Compound	Space group	Theory	Conventional cell volume [Å³]	Number of atoms in the cell
CrGa₂Hf₆	P6̄2m	DFT (r2SCAN)	177.1	9